Calculated properties

formula  space group  functional  result
ErOI  P4/nmm  r²SCAN+rVV10  volume of the conventional unit cell (6 atoms) 137.2 Å³; volume per atom 22.87 Å³
orthorhombic tridymite (silicon dioxide)  C2221  Tersoff (force field)  volume of the unit cell (Z = 8) 376.8 Å³
ScAgAlSn  Pmmm  r2SCAN meta-GGA  unit cell volume 77.62 Å³; number of formula units Z 1
Co3Al2  R-3m  MACE-MPA-0 (machine-learned potential)  conventional cell volume (hexagonal axes) 381.4 Å³; number of atoms in the cell 30
Nb2W  P-3m1  HSE06 hybrid DFT  unit cell volume (3 atoms) 50.93 Å³
SrIrAl  P4/nmm  r²SCAN+rVV10  cell volume V (Z = 2) 146.2 Å³
HfOsIrGa  F-43m  r2SCAN meta-GGA  unit cell volume 247.2 Å³; number of atoms in the cell 16
VCrN2  P63/mmc  PET-OMat-S (machine-learned potential)  unit cell volume (Z = 2) 67.18 Å³
Ta4ReMo2Ir  Pmmm  DFT-LDA  conventional cell volume 126.9 Å³; number of formula units Z 1
Ge2HfTiO6  Amm2  PW91  unit cell volume (20 atoms) 270.2 Å³
ScZrS3  P-6c2  DFT (PBEsol)  unit cell volume (Z = 2) 210.4 Å³
Cu2MnGeS2Te2  Fmm2  DFT (PBEsol)  volume of the conventional unit cell (32 atoms) 705.8 Å³
CoFe5O8  R-3m  r2SCAN meta-GGA  cell volume (hexagonal axes, Z = 3) 434.3 Å³
Pt4Ga3Ge4  R-3m  r2SCAN meta-GGA  conventional cell volume (hexagonal axes, 33 atoms) 572.6 Å³; volume per atom 17.35 Å³
MgYPd4Sn2  R-3m  r2SCAN meta-GGA  unit cell volume (hexagonal axes, 24 atoms) 435.4 Å³
YVSe4  I41/a  SevenNet-l3i5 (machine-learned potential)  cell volume 592.2 Å³; number of formula units Z 4; volume per atom 24.67 Å³